Computed values

Compound	Space group	System	lab value	Theory	Computed band gap [eV]
anti-La2O3-type Mg3Sb2	-	-1% uniaxial deformation along [11-20]	unstrained Mg3Sb2 (hexagonal, P-3m1): band gap 0.82 eV	HSE06@PBE	0.5
trigonal Cs2H17	P3	-	-	DD-r²SCANH with spin-orbit coupling	5.8
monoclinic Cs2Sn3Se7	C2	-	-	HSE06	1.6
trigonal CoPtTe2	P-3m1	-	-	PBEsol	0.0
trigonal ordered In0.5Al0.5N	P3m1	under biaxial strain of -0.8% in the (0001) plane	In0.5Al0.5N (alloy, wurtzite, P63mc): optical gap 2.56 eV (film, sputtered on sapphire, degenerate n-type 10^20-10^21 cm-3, Burstein-Moss shifted)	HSE06@PBE	2.0
rhombohedral Mg2AlB2	R-3m	-	-	r2SCAN	0.0
tetragonal Mn2Ir4P	I4/mmm	-	-	r2SCAN	0.0
orthorhombic Zn2NI	Pnma	-	-	HSE06	3.0